Formula; Symmetry; Method; Result
monoclinic magnesium carbodiimide (MgCN₂); No. 12; DFT-r2SCAN; "cell volume V 86.41 Å³; number of formula units Z 2; volume per atom 10.80 Å³"
Rh3Sn; P63/mmc; AM05; "unit-cell volume 118.3 Å³; number of formula units Z 2"